{"formula": "pyrite-type MgTe2", "sg": "Pa-3", "case": "(100) surface, ending in Te over Mg", "xc": "r2SCAN+rVV10", "outer atoms move out from slab middle (Te) [Å]": 0.12}
{"formula": "R-3m NaLuS2(10-14) on R-3m CdCN2(01-12)", "xc": "r2SCAN+rVV10", "work of separation [J/m²]": 0.700, "shortest distance across [Å]": 2.36, "interface dipole [eV]": 0.349}
{"formula": "AuAlS2", "sg": "R-3m", "xc": "PET-OMAD-S (machine-learned potential)", "lowest optical phonon at the zone centre (negative if imaginary) [cm⁻¹]": 83.08}
{"formula": "Ca₃Ge₂P₄", "sg": "P2₁/c", "xc": "r²SCAN", "density [g/cm³]": 3.17, "energy above competing phases [meV/atom]": -41, "cohesive energy [eV/atom]": 4.00}
{"formula": "Ba₃Ce₂ZrAs₆", "sg": "C2/m", "xc": "r2SCAN+rVV10", "nearest neighbours (Zr–As) [Å]": 2.82, "nearest neighbours (Ce–As) [Å]": 2.93, "nearest neighbours (Ba–As) [Å]": 3.27}
{"formula": "GaAlO₃", "sg": "R32", "case": "Al self-interstitial (Alᵢ)", "xc": "DD-RSH-CAM", "remark": "further charges may be stable", "transition level above valence band (+1/0) [eV]": 7.65, "transition level below conduction band (+1/0) [eV]": 0.03}
{"formula": "Mo₅Pt₄", "sg": "I4/mmm", "xc": "r²SCAN", "width of hyperbolic range [eV]": 0.00, "mean interband ε2 from 800 to 2500 nm": 81}
{"formula": "Mg₅Mo₂O₈", "sg": "I4/mmm", "xc": "r2SCAN+U", "density [g/cm³]": 4.71, "energy above competing phases [meV/atom]": 124}
{"formula": "hcp Ru", "sg": "P63/mmc", "xc": "revTPSS", "elastic constant C33 [GPa]": 718, "elastic constant C44 [GPa]": 209, "elastic constant C66 [GPa]": 215, "measured": "C33 = 624.2 GPa (hcp), C44 = 189.2 GPa (hexagonal, single crystal, 293 K, ultrasonic), C66 = 191.3 GPa (hcp, single crystal, 173 K)"}
{"formula": "CaCu₂Ge₂", "sg": "I4/mmm", "xc": "r²SCAN", "phonon energy below which half of the resistivity at 77 K lies [meV]": 11}
{"formula": "Ta2TiO6", "sg": "P42/mnm", "xc": "GGA-PBEsol", "net magnetic moment [μB/atom]": 0.1}
{"formula": "PtS₂", "sg": "R3̄m", "case": "As on the S site (As_S), at the chemical potential limit most favorable to the defect", "xc": "r2SCAN+rVV10 with HSE06 band edges", "formation energy with Fermi level at valence band top (charge -1) [eV]": 2.03}
{"formula": "C₂H₈Li₂N₁₀O₃", "sg": "P1̄", "case": "positive charge carriers (holes)", "xc": "r2SCAN with spin–orbit coupling", "remark": "The holes are so heavy that they may hop rather than move in bands, which the calculation assumes", "Seebeck coefficient at 900 K (doping 1e+18 per cm³) [μV/K]": 779, "Seebeck coefficient at 900 K (doping 1e+19 per cm³) [μV/K]": 581, "Seebeck coefficient at 900 K (doping 1e+20 per cm³) [μV/K]": 382, "Seebeck coefficient at 900 K (doping 1e+21 per cm³) [μV/K]": 181}
{"formula": "Co₂AlSi₂(112̄0)/MgF₂(110)", "xc": "r2SCAN+rVV10 with HSE06 band edges", "remark": "this method failed a lab check: a barrier's change between two metals on one substrate", "electron barrier [eV]": 2.57, "hole barrier [eV]": 7.06}
{"formula": "FrRuF₆", "sg": "R3̄", "xc": "HSE", "remark": "doubtful: two programs disagree under PBEsol", "largest spin moment on one atom [μB]": 1.899}
{"formula": "Au7Sb", "sg": "C2/m", "case": "121Sb Mössbauer spectrum", "xc": "r²SCAN", "isomer shift against InSb (Sb) [mm/s]": -3.73, "quadrupole coupling (Sb) [mm/s]": 2.55, "field gradient Vzz (Sb) [×10²¹ V/m²]": -5.82, "field gradient's asymmetry (Sb)": 0.89}
{"formula": "Y₁₅ScAu₁₆", "sg": "Fm3̄m", "xc": "GGA-PBEsol", "shear modulus [GPa]": 35, "Young's modulus [GPa]": 93}
{"formula": "HfAs₂O₇", "sg": "P2₁/c", "case": "N on the O site (N_O), Wyckoff position 4e at (0.46, 0.07, 0.36)", "xc": "HSE", "remark": "further charges may be stable", "transition level above valence band (+3/+2) [eV]": 1.42, "transition level below conduction band (+3/+2) [eV]": 4.83, "transition level above valence band (+2/+1) [eV]": 1.95, "transition level below conduction band (+2/+1) [eV]": 4.30, "transition level above valence band (+1/0) [eV]": 2.14, "transition level below conduction band (+1/0) [eV]": 4.10}
{"formula": "amorphous Si₃₃.₃₃O₆₆.₆₇ (at.%)", "case": "Se on the Si site (Se_Si), mean over defect sites, Fermi level at the valence band maximum, referenced to elemental Si and trigonal Se", "xc": "r²SCAN", "remark": "the same calculation in HSE06 failed its lab check; a learned potential made the glass", "formation energy (charge +2) [eV]": 7.98, "formation energy (charge +1) [eV]": 7.76, "formation energy (charge 0) [eV]": 8.34, "formation energy (charge -1) [eV]": 12.94}
{"formula": "Sn₂MoO₆", "sg": "Cc", "xc": "r2SCAN+U", "lead of the best altermagnetic order over the best other [meV per magnetic atom]": -4.3}
{"formula": "HfTi3MoIr3", "sg": "C2/c", "xc": "GGA-PBEsol", "density of states within about 0.4 eV of the Fermi level [states/eV per atom]": 0.583, "energy of mixing from Ti4MoIr3 and Hf4MoIr3 in the I4/mmm structure [meV/atom]": 24.62}
{"formula": "LiLuNiGe", "sg": "F4̄3m", "xc": "PBEsol+DMFT", "largest lasting moment of a d shell in the paramagnet [μB]": 0.032, "largest instantaneous moment of a d shell [μB]": 0.987}
{"formula": "SrGaTaO5", "sg": "C2/c", "case": "(110) surface", "xc": "r²SCAN", "surface energy [J/m2]": 1.2}
{"formula": "Hf₆Tl₄B₃", "sg": "P3̄m1", "xc": "r²SCAN", "net magnetic moment [μB/atom]": 0.0}
{"formula": "ordered Sr₀.₇₅Ca₀.₂₅Te", "sg": "Cmmm", "xc": "r2SCAN+rVV10", "vibrational free energy (50 K) [meV/atom]": 18, "vibrational free energy (100 K) [meV/atom]": 11, "vibrational free energy (200 K) [meV/atom]": -17, "vibrational free energy (298 K) [meV/atom]": -57, "vibrational free energy (600 K) [meV/atom]": -225, "vibrational free energy (1000 K) [meV/atom]": -508}
{"formula": "Np₂MnIr₃", "sg": "R3̄m", "xc": "r²SCAN", "plasma frequency [eV]": 3.48, "rms Fermi velocity [×10⁵ m/s]": 3.02, "resistivity times mean free path [×10⁻¹⁶ Ω m²]": 13.4, "lowest plasma frequency [eV]": 3.33, "highest plasma frequency [eV]": 3.55, "resistivity times mean free path along best axis [×10⁻¹⁶ Ω m²]": 12.9}
{"formula": "Ca₃CrO₆", "sg": "R3", "xc": "r²SCAN", "volume [Å³/atom]": 13}
{"formula": "α-LaB₃O₆", "case": "at T = 300 K", "xc": "r²SCAN", "cubic forces at classical thermal displacements percent of harmonic": 12, "four phonon percent of heat carrying phonons scattering": 12, "tunnelling percent of conductivity": 7}
{"formula": "Ba₂SrIr", "sg": "Immm", "xc": "r2SCAN+rVV10", "remark": "metallic, and in good metals electrons carry most of the heat", "bulk over shear modulus": 1.62, "longitudinal sound speed [km/s]": 2.34, "transverse sound speed [km/s]": 1.36, "mean sound speed [km/s]": 1.51, "Debye temperature [K]": 126, "minimum lattice thermal conductivity [W/(m K)]": 0.22}
{"formula": "BaZnIn", "sg": "C2/m", "xc": "r2SCAN+rVV10", "net magnetic moment [μB/atom]": 0.0}
{"formula": "RuIrGaGe", "sg": "F4̄3m", "xc": "r²SCAN", "wavelength (dip in reflectance) [nm]": 550, "reflectance (dip in reflectance) [%]": 46}
{"formula": "Ca2LaGa3", "sg": "Cmmm", "xc": "r²SCAN", "mean Bader charge (Ca) [e]": 1.31, "mean Bader charge (La) [e]": 1.21, "mean Bader charge (Ga) [e]": -1.28}